DFT (r2SCAN) gives Sr2Al2GeO7 (P21, no. 4) (absolute temperature 600 K) a κph ∥ a of 1.6 W/(m K), a lattice thermal conductivity along the b axis of 2.2 W/(m K) and a lattice part of the thermal conductivity along c of 2.1 W/(m K).
r2SCAN+rVV10 gives BiSeI (bismuth selenoiodide) (Pnma, no. 62) (absolute temperature 300 K) a κph ∥ a of 0.38 W/(m K), a lattice thermal conductivity along the b axis of 2.1 W/(m K) and a lattice part of the thermal conductivity along c of 0.48 W/(m K).
DFT (r2SCAN) gives InAl3(BO3)4 (R32, no. 155) (absolute temperature 600 K) a κph of 5.4 W/(m K), a lattice contribution to thermal conductivity in the isotopically pure limit of 5.4 W/(m K), a lattice thermal conductivity at a grain size of 100 nm of 4.5 W/(m K), a phonon thermal diffusivity of 1.4 mm²/s, a constant-volume volumetric heat capacity ρc_v of 3.89 MJ/(m³ K) and a heat-capacity-weighted anharmonic phonon linewidth as a percentage of frequency of 2.5.
r2SCAN+U predicts that Sr2CoInO5 (Cmc21, no. 36) (absolute temperature 300 K) has a κph ∥ a of 4.8 W/(m K), a lattice thermal conductivity along the b axis of 2.2 W/(m K) and a lattice part of the thermal conductivity along c of 2.3 W/(m K).
DFT (r2SCAN) predicts that D8m pentatungsten trisilicide (absolute temperature 600 K) (remark: metallic, and in good metals electrons carry most of the heat; the lattice part leaves out scattering by electrons, so may be too high) has a κph ∥ a of 5.6 W/(m K), a lattice thermal conductivity along the b axis of 5.6 W/(m K) and a lattice part of the thermal conductivity along c of 6.7 W/(m K).
DFT (r2SCAN) predicts that Cu3(PO4)2 (copper phosphate) (P-1, no. 2) (absolute temperature 600 K) has a κph of 2.8 W/(m K), a lattice contribution to thermal conductivity in the isotopically pure limit of 2.8 W/(m K), a lattice thermal conductivity at a grain size of 100 nm of 2.4 W/(m K), a phonon thermal diffusivity of 0.84 mm²/s, a constant-volume volumetric heat capacity ρc_v of 3.32 MJ/(m³ K) and a heat-capacity-weighted anharmonic phonon linewidth as a percentage of frequency of 4.4.
r2SCAN+rVV10 predicts that TlRe3Se4Cl2 (P-1) (at 600 K) has a κph of 0.33 W/(m K), a lattice contribution to thermal conductivity in the isotopically pure limit of 0.34 W/(m K), a lattice thermal conductivity at a grain size of 100 nm of 0.31 W/(m K), a phonon thermal diffusivity of 0.19 mm²/s, a constant-volume volumetric heat capacity ρc_v of 1.72 MJ/(m³ K) and a heat-capacity-weighted anharmonic phonon linewidth as a percentage of frequency of 5.0.
DFT (r2SCAN) predicts that HoSF (P4/nmm, no. 129) (absolute temperature 600 K) has a κph of 2.5 W/(m K), a lattice contribution to thermal conductivity in the isotopically pure limit of 2.5 W/(m K), a lattice thermal conductivity at a grain size of 100 nm of 2.1 W/(m K), a phonon thermal diffusivity of 0.98 mm²/s, a constant-volume volumetric heat capacity ρc_v of 2.55 MJ/(m³ K) and a heat-capacity-weighted anharmonic phonon linewidth as a percentage of frequency of 5.6.
DFT (r2SCAN) gives BaUO4 (barium uranate) (Pbcm, no. 57) (absolute temperature 300 K) a κph of 2.8 W/(m K), a lattice contribution to thermal conductivity in the isotopically pure limit of 2.8 W/(m K), a lattice thermal conductivity at a grain size of 100 nm of 2.3 W/(m K), a phonon thermal diffusivity of 1.3 mm²/s, a constant-volume volumetric heat capacity ρc_v of 2.13 MJ/(m³ K) and a heat-capacity-weighted anharmonic phonon linewidth as a percentage of frequency of 2.5.
DFT (r2SCAN) predicts that Mg2AlO2(BO3) (Pbam) (at 300 K) has a κph ∥ a of 17 W/(m K), a lattice thermal conductivity along the b axis of 12 W/(m K) and a lattice part of the thermal conductivity along c of 29 W/(m K).
r2SCAN+rVV10 gives GaAs (gallium arsenide) (P42/mnm, no. 136) (absolute temperature 600 K) a κph ∥ a of 8.3 W/(m K), a lattice thermal conductivity along the b axis of 8.3 W/(m K) and a lattice part of the thermal conductivity along c of 13 W/(m K).
DFT (r2SCAN) gives BaBiMgF7 (P21/c, no. 14) (absolute temperature 300 K) a κph of 0.89 W/(m K), a lattice contribution to thermal conductivity in the isotopically pure limit of 0.89 W/(m K), a lattice thermal conductivity at a grain size of 100 nm of 0.86 W/(m K), a phonon thermal diffusivity of 0.36 mm²/s, a constant-volume volumetric heat capacity ρc_v of 2.49 MJ/(m³ K) and a heat-capacity-weighted anharmonic phonon linewidth as a percentage of frequency of 7.7.
r2SCAN+rVV10 gives Hf2ZrS6 (C2/m, no. 12) (absolute temperature 300 K) a κph ∥ a of 6.5 W/(m K), a lattice thermal conductivity along the b axis of 12 W/(m K) and a lattice part of the thermal conductivity along c of 5.4 W/(m K).
r2SCAN+rVV10 predicts that NbIrS4 (Pmn21, no. 31) (absolute temperature 300 K) has a κph of 15 W/(m K), a lattice contribution to thermal conductivity in the isotopically pure limit of 15 W/(m K), a lattice thermal conductivity at a grain size of 100 nm of 8.3 W/(m K), a phonon thermal diffusivity of 7.9 mm²/s, a constant-volume volumetric heat capacity ρc_v of 1.87 MJ/(m³ K) and a heat-capacity-weighted anharmonic phonon linewidth as a percentage of frequency of 0.91.
DFT (r2SCAN) predicts that Cs2Li2TiO4 (P-1) (at 300 K) has a κph ∥ a of 1.2 W/(m K), a lattice thermal conductivity along the b axis of 1.2 W/(m K) and a lattice part of the thermal conductivity along c of 0.84 W/(m K).
DFT (r2SCAN) gives Mg(IO3)2 (magnesium iodate) (P21, no. 4) (absolute temperature 600 K) a κph of 1.4 W/(m K), a lattice contribution to thermal conductivity in the isotopically pure limit of 1.4 W/(m K), a lattice thermal conductivity at a grain size of 100 nm of 1.3 W/(m K), a phonon thermal diffusivity of 0.56 mm²/s, a constant-volume volumetric heat capacity ρc_v of 2.55 MJ/(m³ K) and a heat-capacity-weighted anharmonic phonon linewidth as a percentage of frequency of 5.5.
r2SCAN+rVV10 gives K4CuAgAs2 (C2/m, no. 12) (absolute temperature 300 K) a κph of 1.4 W/(m K), a lattice contribution to thermal conductivity in the isotopically pure limit of 1.4 W/(m K), a lattice thermal conductivity at a grain size of 100 nm of 1.2 W/(m K), a phonon thermal diffusivity of 0.98 mm²/s, a constant-volume volumetric heat capacity ρc_v of 1.44 MJ/(m³ K) and a heat-capacity-weighted anharmonic phonon linewidth as a percentage of frequency of 3.3.
DFT (r2SCAN) gives Gd3CuSnS7 (P63, no. 173) (absolute temperature 600 K) a κph of 0.67 W/(m K), a lattice contribution to thermal conductivity in the isotopically pure limit of 0.68 W/(m K), a lattice thermal conductivity at a grain size of 100 nm of 0.60 W/(m K), a phonon thermal diffusivity of 0.36 mm²/s, a constant-volume volumetric heat capacity ρc_v of 1.86 MJ/(m³ K) and a heat-capacity-weighted anharmonic phonon linewidth as a percentage of frequency of 4.9.
DFT (r2SCAN) gives La2InSbO7 (Imma, no. 74) (absolute temperature 600 K) a κph of 2.5 W/(m K), a lattice contribution to thermal conductivity in the isotopically pure limit of 2.5 W/(m K), a lattice thermal conductivity at a grain size of 100 nm of 2.0 W/(m K), a phonon thermal diffusivity of 0.90 mm²/s, a constant-volume volumetric heat capacity ρc_v of 2.75 MJ/(m³ K) and a heat-capacity-weighted anharmonic phonon linewidth as a percentage of frequency of 5.3.
DFT (r2SCAN) predicts that SrSi(BO3)2 (R-3, no. 148) (absolute temperature 300 K) has a κph of 11 W/(m K), a lattice contribution to thermal conductivity in the isotopically pure limit of 12 W/(m K), a lattice thermal conductivity at a grain size of 100 nm of 7.6 W/(m K), a phonon thermal diffusivity of 4.8 mm²/s, a constant-volume volumetric heat capacity ρc_v of 2.39 MJ/(m³ K) and a heat-capacity-weighted anharmonic phonon linewidth as a percentage of frequency of 1.3.
DFT (r2SCAN) gives Ba3Ti2O7 (Fmm2, no. 42) (absolute temperature 300 K) a κph ∥ a of 5.0 W/(m K), a lattice thermal conductivity along the b axis of 2.8 W/(m K) and a lattice part of the thermal conductivity along c of 4.4 W/(m K).
r2SCAN+rVV10 predicts that NaMgSb (P4/nmm, no. 129) (absolute temperature 300 K) has a κph of 2.8 W/(m K), a lattice contribution to thermal conductivity in the isotopically pure limit of 2.8 W/(m K), a lattice thermal conductivity at a grain size of 100 nm of 2.0 W/(m K), a phonon thermal diffusivity of 1.9 mm²/s, a constant-volume volumetric heat capacity ρc_v of 1.46 MJ/(m³ K) and a heat-capacity-weighted anharmonic phonon linewidth as a percentage of frequency of 3.2.
DFT (r2SCAN) predicts that AgCrTiS4 (I212121) (at 300 K) has a κph of 2.3 W/(m K), a lattice contribution to thermal conductivity in the isotopically pure limit of 2.3 W/(m K), a lattice thermal conductivity at a grain size of 100 nm of 1.7 W/(m K), a phonon thermal diffusivity of 1.2 mm²/s, a constant-volume volumetric heat capacity ρc_v of 1.94 MJ/(m³ K) and a heat-capacity-weighted anharmonic phonon linewidth as a percentage of frequency of 3.8.
DFT (r2SCAN) gives CaPdTeO6 (P-31c) (at 300 K) a κph ∥ a of 17 W/(m K), a lattice thermal conductivity along the b axis of 17 W/(m K) and a lattice part of the thermal conductivity along c of 5.1 W/(m K).
DFT (r2SCAN) gives PdAs2O6 (palladium metaarsenate) (P-31m, no. 162) (absolute temperature 600 K) a κph of 9.5 W/(m K), a lattice contribution to thermal conductivity in the isotopically pure limit of 9.5 W/(m K), a lattice thermal conductivity at a grain size of 100 nm of 6.8 W/(m K), a phonon thermal diffusivity of 2.7 mm²/s, a constant-volume volumetric heat capacity ρc_v of 3.53 MJ/(m³ K) and a heat-capacity-weighted anharmonic phonon linewidth as a percentage of frequency of 1.8.
r2SCAN+U gives ScWMoO6 (P-31c, no. 163) (absolute temperature 300 K) a κph ∥ a of 12 W/(m K), a lattice thermal conductivity along the b axis of 12 W/(m K) and a lattice part of the thermal conductivity along c of 11 W/(m K).
r2SCAN+rVV10 predicts that CaY2Te2Se2 (P2/m, no. 10) (absolute temperature 300 K) has a κph ∥ a of 4.6 W/(m K), a lattice thermal conductivity along the b axis of 5.3 W/(m K) and a lattice part of the thermal conductivity along c of 3.2 W/(m K).
r2SCAN+rVV10 gives K3P11 (Pbcn, no. 60) (absolute temperature 300 K) a κph of 0.52 W/(m K), a lattice contribution to thermal conductivity in the isotopically pure limit of 0.52 W/(m K), a lattice thermal conductivity at a grain size of 100 nm of 0.42 W/(m K), a phonon thermal diffusivity of 0.38 mm²/s, a constant-volume volumetric heat capacity ρc_v of 1.36 MJ/(m³ K) and a heat-capacity-weighted anharmonic phonon linewidth as a percentage of frequency of 3.4.
r2SCAN+rVV10 gives 2H-MoS2 (P63/mmc) (at 300 K) a κph ∥ a of 100 W/(m K), a lattice thermal conductivity along the b axis of 100 W/(m K) and a lattice part of the thermal conductivity along c of 4.4 W/(m K). In experiments on it, the thermal conductivity is 50 W/(m K) (in the basal plane, bulk) and the thermal conductivity is 4 W/(m K) (along c, bulk).
DFT (r2SCAN) predicts that Gd6WO12 (R-3) (at 300 K) has a κph ∥ a of 3.7 W/(m K), a lattice thermal conductivity along the b axis of 3.7 W/(m K) and a lattice part of the thermal conductivity along c of 4.7 W/(m K).
DFT (r2SCAN) predicts that Al2CrS4 (I-4) (at 600 K) has a κph ∥ a of 3.1 W/(m K), a lattice thermal conductivity along the b axis of 3.1 W/(m K) and a lattice part of the thermal conductivity along c of 3.0 W/(m K).
r2SCAN+U predicts that magnesiochromite (magnesium chromite) (absolute temperature 300 K) has a κph of 59 W/(m K), a lattice contribution to thermal conductivity in the isotopically pure limit of 60 W/(m K), a lattice thermal conductivity at a grain size of 100 nm of 21 W/(m K), a phonon thermal diffusivity of 21 mm²/s, a constant-volume volumetric heat capacity ρc_v of 2.83 MJ/(m³ K) and a heat-capacity-weighted anharmonic phonon linewidth as a percentage of frequency of 0.43.